According to HSEsol, cubic BaTiO3 (Pm-3m) has a cell volume V (5 atoms) of 61.45 Å³.
According to r²SCAN+rVV10, Ge5P12Se5 (P21/m) has a cell volume V of 1052 Å³, a number of formula units Z of 2 and a volume per atom of 23.92 Å³.
According to DFT (PBEsol), InY2AlN4 (P3m1) has a cell volume V of 123.0 Å³ and a number of formula units Z of 1.
According to DFT (r2SCAN), Cu4Ge2SeSTe4 (Cm) has a cell volume V of 585.4 Å³, a number of formula units Z of 2 and a volume per atom of 24.39 Å³.
At the r²SCAN+U+rVV10 level, Fe2CrBr8 (Cm) shows a cell volume V of 644.4 Å³, a number of formula units Z of 2 and a volume per atom of 29.29 Å³.
At the DFT (r2SCAN) level, Cs3IrO5 (P4/mbm) shows a cell volume V of 417.6 Å³ and a number of atoms in the cell of 18.
At the WC level, RbTlP (C2/m) shows a cell volume V of 350.2 Å³, a number of atoms in the cell of 12 and a volume per atom of 29.19 Å³.
At the PET-OMat-S (machine-learned potential) level, Rb2WCl6 (Fm-3m) shows a cell volume V (36 atoms) of 1084 Å³.
At the r²SCAN+rVV10 level, InTeSe2 (P42212) shows a cell volume V of 504.6 Å³, a number of formula units Z of 4 and a volume per atom of 31.54 Å³.
At the DFT (r2SCAN) level, Mn2Au10AlIn (I4/mmm) shows a cell volume V of 516.9 Å³, a number of atoms in the cell of 28 and a volume per atom of 18.46 Å³.
At the SevenNet-l3i5 (machine-learned potential) level, BaCaF2Cl2 (R3m) shows a cell volume V (hexagonal axes) of 451.3 Å³ and a number of formula units Z of 3.
At the SevenNet-l3i5+D3(BJ) (machine-learned potential) level, InGa3As4 (Cm) shows a cell volume V of 388.8 Å³ and a number of formula units Z of 2.